First-principles data

Q: What does r2SCAN+rVV10 give for monoclinic C6H3Li2N3O7 [P21, #4]?
A: The hole mass (along a) is 3.2 m_e and the hole mass (along b) is 49 m_e.

Q: What does r2SCAN+rVV10 give for trigonal Rb2AgRhBr6 [P-3m1, #164]?
A: The hole mass (in the ab plane) is 3.9 m_e and the hole mass (along c) is 2.1 m_e.